First-principles data

DFT-HSE06 run on HfZrO4 (Pc), Ta on Hf's site next to a vacancy of Hf, an ordered alloy (remark: Ta_Hf–v_Hf(-4) may not be converged) finished: M_tot (q = -4) = 1 μB
DFT-HSE06 run on monoclinic zirconia, Sr_Zr-Y_Zr (remark: the host may rearrange around Sr_Zr–Y_Zr(0)) finished: M_tot (q = 0) = 1 μB
DFT-HSE06 run on zinc-blende GaAs (F-43m), As on Ga's site next to Te on As's site finished: M_tot (q = +1) = 0 μB, M_tot (q = 0) = 1 μB
DFT-HSE06 run on rhombohedral lanthanum aluminate (No. 167), N_O-H_i (remark: the host may rearrange around N_O–H_i(+2)) finished: M_tot (q = +2) = 0 μB
DFT-HSE06 run on α-quartz SiO2 (P3221), N on O's site next to Sn on Si's site finished: M_tot (q = 0) = 1 μB
DFT-HSE06 run on c-indium oxide, Si_In-W_In finished: M_tot (q = +4) = 0 μB
DFT-HSE06 run on baddeleyite-type hafnium oxide, Sn_Hf-Sr_Hf finished: M_tot (q = -2) = 0 μB
DFT-HSE06 run on hexagonal lanthanum oxide (No. 164), Si_La-Sr_La (remark: the host may rearrange around Si_La–Sr_La(+2)) finished: M_tot (q = +2) = 2 μB